DFT results

Compound  Space group  Method  Width of the clear window above the lowest plasmon [eV]  Width of the hyperbolic range of photon energy [eV]  Chroma C*  Lightness L*  Redness a*  Yellowness b*
KCu2S2  I4/mmm  r²SCAN+rVV10  0.50  0.21  33  53  -23  23